Computed values

CoKO<sub>2</sub> in I-42d, tetragonal / DFT-HSE06 / calculated smallest direct gap: 2.81 eV / density: 3.59 g/cm³; vs measured: CoKO2 (tetragonal, P4/nmm): density = 3.65 g/cm³ (powder, directly measured, not X-ray density)
Cs<sub>2</sub>Se<sub>4</sub>Zn<sub>3</sub> in Ibam, orthorhombic / DFT-HSE06 / calculated smallest direct gap: 3.22 eV / density: 4.87 g/cm³ / E<sub>compound</sub> − E<sub>competing</sub> phases: -30 meV per atom
HgO<sub>3</sub>Ti in R3c, rhombohedral / DFT-PBE / calculated smallest direct gap: 1.41 eV
ilmenite-type CaO<sub>3</sub>Pb in R-3, rhombohedral / DFT-HSE06 / calculated smallest direct gap: 3.06 eV